Computed values

With r2SCAN+SOC, we obtain for hole transport in NaHoS2 [R-3m, no. 166] a max. power factor/τ (Seebeck magnitude ≥ 100 μV/K, T = 300 K) of 13 ×10¹⁰ W/(m K² s).